## InSnF3 (P4mm)
r²SCANh results
volume: 21.3 Å³/atom

## NiCoO2 (R-3m)
r²SCAN+U results
volume: 9.4 Å³/atom